BaSrBi2OSe4 (P21/m, No. 11) by r²SCAN → computed least direct gap 1.72 eV